Computed values

Compound, Symmetry, Theory, Valence spin splitting [meV], Valence spin splitting coefficient α [eV Å], Conduction spin splitting [meV], Conduction spin splitting coefficient α [eV Å]
Cs2PdBr4, "P4/mmm, no. 123", r2SCAN+SOC, 0.00, 0.00, 0.00, 0.00
C8H8O4Zn, "P-1, no. 2", r2SCAN+SOC, 0.00, 0.00, 0.00, 0.00
Na2LaAcSe4, P2/m, r2SCAN+SOC, 0.00, 0.00, 0.00, 0.00
Rb4CaU3O12, "Im-3m, no. 229", r2SCAN+SOC, 0.00, 0.00, 0.00, 0.00